Simulation summary

Q: What does hybrid DFT (HSE06) give for a disordered solid solution of BiFe0.25Al0.75O3 [R3c]?
A: The calculated energy gap is 3.56 eV.

Q: What does hybrid DFT (HSE06) give for AsCo2PSr [I4mm]?
A: The largest unsigned sphere-projected magnetic moment among cobalt sites is 1.10 μB.

Q: What does DFT (PBEsol) give for Na3O4Pu [Fmmm] ((001) plane strained biaxially by +2.4%)?
A: The strain perpendicular to the (001) plane is -1.233 %.

Q: What does revTPSS give for Hg2MgTe8Zn5 [P3m1] (remark: doubtful: it includes the strain energy of another functional's geometry)?
A: The ΔH_f is -0.34 eV/atom.